Computed values

Y<sub>6</sub>O<sub>3</sub>N<sub>2</sub> (C2/m) | r2SCAN | conventional cell volume (22 atoms) 346.1 Å³
Ni<sub>7</sub>Pt (P-6m2) | PBEsol | conventional cell volume 88.71 Å³ | number of formula units Z 1
Li<sub>2</sub>SiTeO<sub>6</sub> (R3) | HSE06 | conventional cell volume (hexagonal axes) 296.6 Å³ | number of formula units Z 3
Hg<sub>5</sub>Cd<sub>2</sub>Te<sub>7</sub> (R3m) | PET-MAD-S 1.6 (machine-learned potential) | conventional cell volume (hexagonal axes) 1489 Å³ | number of atoms in the cell 42
MnAgCs<sub>2</sub>Se<sub>4</sub> (Fddd) | r²SCAN+rVV10 | conventional cell volume 2048 Å³ | number of formula units Z 8
MnP-type nickel germanide | PBE | conventional cell volume 109.8 Å³ | number of atoms in the cell 8 | volume per atom 13.73 Å³
tetragonal TmAgTe2 | r²SCAN+rVV10 | conventional cell volume 227.6 Å³ | number of atoms in the cell 8 | volume per atom 28.45 Å³
OsNaO<sub>3</sub> (R-3c) | r2SCAN | conventional cell volume (hexagonal axes, 30 atoms) 327.3 Å³
HgSbAs (P3m1) | PBEsol | conventional cell volume (3 atoms) 74.18 Å³
CdSrK<sub>2</sub>I<sub>6</sub> (R3) | r²SCAN+rVV10 | conventional cell volume (hexagonal axes, Z = 3) 1289 Å³ | volume per atom 42.96 Å³
RbNa2ScF6 (P21) | r2SCAN | conventional cell volume 291.8 Å³ | number of atoms in the cell 20 | volume per atom 14.59 Å³
Ga<sub>3</sub>Ru<sub>2</sub>Nd<sub>3</sub> (Cmcm) | r2SCAN | conventional cell volume 687.7 Å³ | number of atoms in the cell 32
AgTi<sub>3</sub> (P6<sub>3</sub>/mmc) | r2SCAN | conventional cell volume 136.3 Å³ | number of formula units Z 2
FeCr2O4 (I41/amd) | r²SCAN+U | conventional cell volume 296.2 Å³ | number of atoms in the cell 28
FeGe2O4 (Imma) | r²SCAN+U | conventional cell volume (28 atoms) 331.5 Å³
PdCo<sub>4</sub> (I4/m) | r²SCAN+rVV10 | conventional cell volume (10 atoms) 116.0 Å³